First-principles data

When BaLu3 (space group P4/mmm) is calculated with r²SCAN, the density of states within about 0.2 eV of the Fermi level is 1.627 states/eV per atom, the mean Fermi velocity is 2.245 10⁵ m/s, the Drude plasma energy (mean over directions) is 3.092 eV, the Drude plasma energy (in the basal plane) is 3.514 eV, the Drude plasma energy (along c) is 1.997 eV and the resistivity times mean free path, ρλ (mean over directions) is 16.29 10⁻¹⁶ Ω m².

When VCa2O3 (space group P-3m1, trigonal) (evaluated at temperature T = 300 K) is calculated with r2SCAN+U, the cubic forces at classical thermal displacements percent of harmonic is 15, the four phonon percent of heat carrying phonons scattering is 7 and the tunnelling percent of conductivity is 1.

When Ga5In2Ag4 (space group Immm, orthorhombic) is calculated with r²SCAN, the theoretical band gap is 0.00 eV.

When SnCs2BrCl3 (space group I4mm, tetragonal) is calculated with r2SCAN+rVV10 shifted to the HSE06 gap, the refractive index at long wavelengths is 1.96, the electronic permittivity is 3.85, the refractive index at 589 nm is 2.36, the birefringence at long wavelengths is 0.156, the birefringence at 589 nm is 0.638 and the onset of direct absorption at 1 per μm is 1.98 eV.

When the orthorhombic RuAs2(010)/cuprite Cu2O(111) interface is calculated with r2SCAN+rVV10, the work of separation is 1.71 J/m², the shortest distance across is 2.30 Å and the interface dipole is 0.216 eV.

When Ni2Mn3VP6O24 (space group P1, triclinic) is calculated with r2SCAN+U, the electrons per atom (filled shells, P 3p) is 1.0, the band centre from the valence band top (filled shells, P 3p) is -6.04 eV, the electrons per atom (filled shells, O 2p) is 5.0 and the band centre from the valence band top (filled shells, O 2p) is -3.86 eV.

We ran r²SCAN on Cu4Pt5Rh (space group P4/mmm, tetragonal) and found that its density of states within about 0.2 eV of the Fermi level is 1.063 states/eV per atom, its shear modulus (Hill average) is 71.38 GPa, its Young's modulus (Hill average) is 193.7 GPa, its elastic constant C11 is 350.3 GPa, its elastic constant C12 is 158.8 GPa and its elastic constant C13 is 192.3 GPa.

We ran r²SCAN on Rh5Zr4Ca (space group P4/mmm, tetragonal) and found that its elastic constant (C11) is 171 GPa, its elastic constant (C12) is 106 GPa, its elastic constant (C13) is 90.4 GPa, its elastic constant (C33) is 181 GPa, its elastic constant (C44) is 37.1 GPa and its elastic constant (C66) is 46.8 GPa.